CaAl2Si2 [No. 164] was studied in PET-OMAD-S (machine-learned potential), where its entropy at 298.15 K equals 126.15 J/(mol K).
RhAl3 [No. 187] was studied in PBEsol, where its entropy at 298.15 K equals 107.92 J/(mol K).